## Y₃NiPd₂Tl₃ in P6̄2m
r²SCAN results
conventional cell volume (Z = 1): 193.4 Å³

## theta-TaN in P-6m2
SevenNet-0 (machine-learned potential) results
conventional cell volume: 21.89 Å³
number of atoms in the cell: 2
volume per atom: 10.95 Å³

## LuAg2Al in Fm-3m
r²SCAN results
conventional cell volume: 300.3 Å³
number of atoms in the cell: 16

## C4H5AsO4S in P-1
rVV10 results
conventional cell volume: 357.4 Å³
number of formula units Z: 2

## Rb₂Na₂Sn₂Sb₂BrCl in P3̄m1
HSE06+D3 results
conventional cell volume: 314.3 Å³
number of formula units Z: 1

## MnTi₃Se₆S₂ in C2/m
r²SCAN+rVV10 results
conventional cell volume (24 atoms): 507.1 Å³

## Li3SbS3 in Pna21
r²SCAN results
conventional cell volume: 551.0 Å³
number of formula units Z: 4

## Sc₃AlO in Pm3̄m
r²SCAN+rVV10 results
conventional cell volume: 82.96 Å³
number of atoms in the cell: 5

## PbSc2HfO6 in P4/mmm
PBEsol results
conventional cell volume (Z = 1): 124.6 Å³

## Ba₄BiTeSBr in I4̄m2
rev-vdW-DF2 results
conventional cell volume (Z = 2): 657.5 Å³
volume per atom: 41.10 Å³

## AgAuBr2Cl2 in C2/c
vdW-DF-cx results
conventional cell volume: 613.7 Å³
number of atoms in the cell: 24
volume per atom: 25.57 Å³

## Ti4NiCu3 in Pmm2
PBEsol results
conventional cell volume (Z = 1): 109.0 Å³
volume per atom: 13.63 Å³

## ordered In₀.₇₅Ga₀.₂₅P₀.₂₅Sb₀.₇₅ in Pmm2
r²SCAN+D3(BJ)-ATM results
conventional cell volume: 245.5 Å³
number of atoms in the cell: 8
volume per atom: 30.68 Å³

## W₂Ir₃B₅ in Amm2
r²SCAN+rVV10 results
conventional cell volume: 215.0 Å³
number of atoms in the cell: 20

## LaPtSn₂ in P2₁/m
SevenNet-0 (machine-learned potential) results
conventional cell volume: 208.0 Å³
number of formula units Z: 2

## Cs₂Mn₃Cl₁₂ in P4̄m2
PBE results
conventional cell volume (17 atoms): 545.4 Å³

## Lu₇InO₁₂ in Pm
r²SCAN+rVV10 results
conventional cell volume (Z = 1): 236.4 Å³

## CaAgCdSi₂ in I4̄m2
r²SCAN results
conventional cell volume (10 atoms): 200.9 Å³
volume per atom: 20.09 Å³

## Mg₂LiPd in Fm3̄m
PET-OMat-S (machine-learned potential) results
conventional cell volume (16 atoms): 273.1 Å³
volume per atom: 17.07 Å³

## RhInO₄ in P2₁/c
MACE-MPA-0 (machine-learned potential) results
conventional cell volume (12 atoms): 145.9 Å³

## SrPd2Bi2 in P4/nmm
r²SCAN+rVV10 results
conventional cell volume: 251.6 Å³
number of atoms in the cell: 10

## TaAu in P4/mmm
rMS-RPBEl results
conventional cell volume (Z = 1): 34.17 Å³

## Ta₆S in P1̄
SevenNet-l3i5 (machine-learned potential) results
conventional cell volume: 247.6 Å³
number of formula units Z: 2

## VCrN₂ in P4/mmm
PBEsol results
remark: doubtful
conventional cell volume (4 atoms): 33.86 Å³
volume per atom: 8.466 Å³

## LaGd₃ in P6₃/mmc
r²SCAN results
conventional cell volume (8 atoms): 282.8 Å³
volume per atom: 35.35 Å³

## Pb2ZrSnO6 in Fm-3m
PBEsol results
conventional cell volume (Z = 4): 553.2 Å³

## KMgBr3 in R3m
r²SCAN results
conventional cell volume (hexagonal axes): 503.9 Å³
number of formula units Z: 3

## LiNiOS in R3m
MACE-MPA-0 (machine-learned potential) results
conventional cell volume (hexagonal axes, Z = 3): 144.1 Å³

## GaAlIn₄P₃Sb₃ in Pmm2
r²SCAN results
conventional cell volume (Z = 1): 336.5 Å³

## VPd₃ in P6₃/mmc
PBEsol results
conventional cell volume (8 atoms): 112.6 Å³
volume per atom: 14.08 Å³

## Pb₃Se₂Te in P3̄m1
GFN1-xTB (tight binding) results
conventional cell volume: 164.0 Å³
number of formula units Z: 1

## Mg₂InTaO₆ in R3
r²SCAN results
conventional cell volume (hexagonal axes): 336.0 Å³
number of atoms in the cell: 30
volume per atom: 11.20 Å³